r2SCAN meta-GGA predicts that the 193Ir Mössbauer spectrum of V4Ru5Ir (C2/m) has an Ir IS vs. Ir metal of 1.44 mm/s.